Calculated properties

formula	symmetry	method	result
PtPd2RuGe2	P-4m2, #115	r²SCAN	unit-cell volume (6 atoms) 94.69 Å³
GaZn3La4	R-3m, #166	PET-OMat-S (machine-learned potential)	unit-cell volume (hexagonal axes, 24 atoms) 640.2 Å³; volume per atom 26.67 Å³
SiN2H4F2	C2/m, #12	r2SCAN+rVV10	unit-cell volume 133.7 Å³; number of formula units Z 2
SnTiO4	Pnc2, #30	PET-OMAD-S (machine-learned potential)	unit-cell volume 133.1 Å³; number of atoms in the cell 12; volume per atom 11.09 Å³
In2BrCl	Fm-3m, #225	r2SCAN+rVV10	unit-cell volume (16 atoms) 456.5 Å³
RbNa2Au3BiP	R3m	r²SCAN	unit-cell volume (hexagonal axes) 626.9 Å³; number of formula units Z 3
Mg5BaP4	P2/c, #13	r2SCAN+rVV10	unit-cell volume (20 atoms) 450.4 Å³
MoTi2HfSi4	Pmmm, #47	r²SCAN	unit-cell volume (Z = 1) 121.0 Å³
Sn3RhIr2Mn3Ti3	Imm2, #44	r2SCAN+rVV10	unit-cell volume (24 atoms) 352.2 Å³; volume per atom 14.68 Å³
Bi2AsTe	R-3m	r2SCAN+rVV10	unit-cell volume (hexagonal axes) 356.4 Å³; number of atoms in the cell 12
Ti4GaAlN2	P-6m2	HSE06	unit-cell volume (8 atoms) 102.6 Å³; volume per atom 12.83 Å³
V3Te	Pm-3m, #221	MACE-MPA-0 (machine-learned potential)	unit-cell volume (Z = 1) 60.40 Å³
Hf2N2O	C2/m, #12	r²SCAN	unit-cell volume 351.9 Å³; number of formula units Z 6
BaLu2S4	Pnma	r²SCAN	unit-cell volume (28 atoms) 689.1 Å³; volume per atom 24.61 Å³
YSbSe3	Pnma, #62	r2SCAN+rVV10	unit-cell volume 521.4 Å³; number of formula units Z 4; volume per atom 26.07 Å³
InRhO4	P21/c, #14	HISS	unit-cell volume (Z = 2) 135.0 Å³; volume per atom 11.25 Å³
SiH3BrClF	Pnma, #62	r2SCAN+D3(BJ)	unit-cell volume (Z = 4) 509.1 Å³
Au3Pd2Mg3	Pmmm, #47	r²SCAN	unit-cell volume (8 atoms) 131.6 Å³
NiZnC4N4	P42/mcm	PET-OMat-S (machine-learned potential)	unit-cell volume 363.8 Å³; number of formula units Z 2; volume per atom 18.19 Å³
tetragonal perovskite VZnBi2O6	-	r2SCAN+U	unit-cell volume (10 atoms) 133.7 Å³; volume per atom 13.37 Å³
GaAlIn4As2Sb4	Cm, #8	PET-OMat-S (machine-learned potential)	unit-cell volume 763.9 Å³; number of formula units Z 2
MoNa4N2SO	P1, #1	PET-MAD-S 1.6 (machine-learned potential)	unit-cell volume 314.2 Å³; number of formula units Z 2
Ga2Cu4AgLiS8	Amm2, #38	GGA-PBEsol	unit-cell volume (Z = 2) 599.1 Å³
AlMo2W	Ama2, #40	LAK	unit-cell volume 251.9 Å³; number of atoms in the cell 16
Ga3PdSm2	Cm, #8	r²SCAN	unit-cell volume 248.8 Å³; number of atoms in the cell 12; volume per atom 20.73 Å³
CuS2	Pa-3, #205	GGA-PBE	unit-cell volume 196.6 Å³; number of formula units Z 4; volume per atom 16.38 Å³
Pt5Y4Ca	P4/mmm, #123	PET-OMAD-S (machine-learned potential)	unit-cell volume (Z = 1) 205.7 Å³
Ga9Ni3Ca2	C2/c, #15	r²SCAN	unit-cell volume (56 atoms) 882.6 Å³; volume per atom 15.76 Å³
Y2OsTl	P4/mmm	r²SCAN	unit-cell volume 94.16 Å³; number of formula units Z 1; volume per atom 23.54 Å³
Mn3V3O8	P2/c	r²SCAN	unit-cell volume 305.5 Å³; number of atoms in the cell 28; volume per atom 10.91 Å³
HfAl2PbO6	R32, #155	r2SCAN+rVV10	unit-cell volume (hexagonal axes) 310.2 Å³; number of atoms in the cell 30
hcp Lu	-	r²SCAN	unit-cell volume (2 atoms) 58.04 Å³; volume per atom 29.02 Å³